First-principles data

monoclinic ordered Ge0.5Si0.5 (C2/m, #12)
functional: HSE06
calculated smallest direct gap: 1.54 eV
calculated electronic band gap E_g with SOC included: 1.34 eV
measured: Ge0.5Si0.5 (alloy, amorphous): optical gap 1.45 eV (film, hydrogenated a-Si,Ge:H, about 50 at.% Ge, glow discharge, Tauc plot)

hexagonal Ba3(BO3)P (P6_3/mmc, #194), calculated at 300 K
functional: r²SCAN
cubic force at classical thermal amplitudes (% of harmonic): 15
percentage share of four-phonon interactions in the scattering of heat-conducting phonons: 10
percentage of κ_lat carried by phonon coherences: 9

HP-bismuth oxide (P31c, #159)
functional: r²SCAN
ferroelectric switching barrier (upper bound): 214 meV atom⁻¹
polar well depth ΔE per atom (upper bound): 214 meV atom⁻¹
upper bound on the ideal switching field: 44.9 MV/cm
energy difference ΔE (non-polar reference minus polar structure): 214 meV atom⁻¹

monoclinic Tb2Cu(SO4)2(OH)4 (P2_1/c, #14)
functional: r2SCAN+U
main component V_zz of the EFG tensor at Cu: -9.87 ×10²¹ V/m²
Cu-site field-gradient asymmetry parameter: 0.11
Cu quadrupolar coupling constant C_Q (absolute value): 52.5 MHz
Cu NQR frequency ν_NQR (highest line): 26.3 MHz
main component V_zz of the EFG tensor at S: -2.56 ×10²¹ V/m²
S-site field-gradient asymmetry parameter: 0.73

ZnSe, Ga migration by the vacancy mechanism, zinc-blende, on Zn's site, paired with a vacancy of Zn, charge -1
functional: CCSD(T) embedded in RPA+
remark: this method missed its lab check
activation energy for 3D migration: 1.69 eV

Pd6PtZn (Fm-3m)
functional: r²SCAN
remark: metallic, and in good metals electrons carry most of the heat
K/μ: 3.63
speed of sound (longitudinal): 4.55 km s⁻¹
transverse sound velocity: 2.04 km s⁻¹
average sound velocity: 2.31 km s⁻¹
Debye temperature T_D: 280 K
amorphous limit of the lattice thermal conductivity: 0.80 W/m-K

tetragonal lanthanum oxyfluoride(101)
functional: r²SCAN
surface IP: 5.79 eV

TlMn3(CO3)4 (R32)
functional: r2SCAN+U
DOS(E_F): 0.048 per eV per atom